DFT results

DFT (PBEsol) run on LaCr2Si2C (P4/mmm), +0.5% uniaxial strain along [001] finished: theoretical band gap = 0.00 eV
r²SCAN+rVV10 run on Ac2Ni2Br (R-3m) finished: electrons per atom (filled shells, Ac 6d) = 2.2, band centre from the Fermi level (filled shells, Ac 6d) = -2.49 eV, electrons per atom (filled shells, Ac 5f) = 0.4, band centre from the Fermi level (filled shells, Ac 5f) = -2.63 eV, electrons per atom (filled shells, Ni 3d) = 8.8, band centre from the Fermi level (filled shells, Ni 3d) = -1.94 eV
DFT (r2SCAN) run on Ni4Al (I4/m) finished: elastic constant (C11) = 295 GPa, elastic constant (C12) = 138 GPa, elastic constant (C13) = 169 GPa, elastic constant (C33) = 266 GPa, elastic constant (C44) = 130 GPa, elastic constant (C66) = 95.3 GPa
DFT (r2SCAN) run on Y5Ir2Ge (I4/mcm) finished: formation energy = -0.81 eV per atom
DFT (r2SCAN) run on Sc8As4Se3 (C2/m) finished: electrons per atom (filled shells, Sc 3d) = 1.9, band centre from the Fermi level (filled shells, Sc 3d) = -2.85 eV, electrons per atom (filled shells, As 4s) = 1.6, band centre from the Fermi level (filled shells, As 4s) = -11.52 eV, electrons per atom (filled shells, As 4p) = 4.1, band centre from the Fermi level (filled shells, As 4p) = -3.36 eV
PBE+D3 run on CrCl3 (C2/m) (remark: D3 may have made this false) finished: spin moment of Cr = 2.64 μB; vs observed: CrCl3 (vacancy-ordered CdCl2 type): ordered moment = 3 μB (for Cr)
DFT (r2SCAN) run on Y3Sc (P6_3/mmc) finished: permittivity at 633 nm (ε1) = -0.02, permittivity at 633 nm (ε2) = 20
r²SCAN+U+rVV10 run on (NH4)2Cu3(PO3F)4 (P2_1/c) finished: mean Bader basin volume (N) = 15.2 Å³, mean Bader basin volume (H) = 2.4 Å³, mean Bader basin volume (Cu) = 10.2 Å³, mean Bader basin volume (P) = 2.8 Å³, mean Bader basin volume (O) = 14.7 Å³, mean Bader basin volume (F) = 15.3 Å³